Simulation summary

Q: What does r2SCAN give for cubic In1 Mg1 (Pm-3m)?
A: The formation energy is -0.1 eV/atom.

Task: estimate the r2SCAN+SOC result for orthorhombic Nb1 Si4 Ti1 (F222) (remark: doubtful: it includes the strain energy of another functional's geometry).
Answer: formation energy -0.5 eV/atom